Computed values

At the r2SCAN+rVV10 level, C₁₆H₁₂Cl₃FeN₂O₂ (space group P-1) shows a net moment per formula unit of 0.00 μB.
At the DFT-r2SCAN level, Ca₄MnS₅ (space group R-3m) shows a total magnetic moment of 0.00 μB per formula unit.
According to DFT-PBEsol, MnFePt₆ (space group P4/mmm) has a magnetic moment per formula unit of 8.78 μB.
According to DFT-PBEsol, TiAlGa2O6 (space group R3) (remark: another spin order may be lower) has a magnetic moment per formula unit of 0.99 μB.
According to DFT-r2SCAN, Gd₅Mo₂O₁₂ (space group C2/m) has a total spin moment of 6.00 μB/formula unit.
According to DFT-r2SCAN, Cu₃Au₃Nb₂Se₈ (space group P222) has a magnetic moment of 0.00 μB per formula unit.
At the DFT-r2SCAN level, WO3 (space group Amm2) shows a magnetic moment of 0.00 μB per formula unit.
According to DFT-r2SCAN, Y₃NiIn₃Ga₂ (space group P-62m) has a magnetic moment of 0.00 μB per formula unit.
At the r2SCAN+rVV10 level, WTe₄O₅F₂₀ (space group P-1) shows a total spin moment of 0.00 μB/formula unit.
At the DFT-r2SCAN level, Sc₂WN₄ (space group Fd-3m) shows a magnetic moment of 0.00 μB/formula unit.
According to DFT-r2SCAN, ZnCo2O4 (space group P4122) has a net magnetic moment of 0.00 μB per formula unit.
According to DFT-PBEsol, Cr₂AlC MAX phase (space group P6₃/mmc) has a net moment of 0.00 μB per formula unit.